r²SCAN+rVV10 gives K2CuIO6 in Fm-3m a volume of 12.1 Å³ per atom. r2SCAN meta-GGA gives K3NaF4 in R-3m a magnetic moment of 0.00 μB per atom. r2SCAN meta-GGA gives Rb2NbHO3 in I4mm a formation energy of -2.05 eV per atom. r2SCAN meta-GGA gives AsGeMoRh in Pmn2₁, no. 31 a largest atomic moment of 0.99 μB, a magnetisation of 0.29 T, a size of the spin polarisation at Fermi level of 14 % and a lead of parallel spins over the best other order of 26 meV per magnetic atom.